Computed values

| Crystal | Symmetry | Method | Remark | Result |
|---|---|---|---|---|
| TiMnIr2 | P4/mmm | r2SCAN | - | total spin moment per formula unit 0.00 μB |
| ZrCo5Al2 | R-3m | r2SCAN | doubtful; another spin order may be lower | total magnetic moment 6.76 μB per formula unit |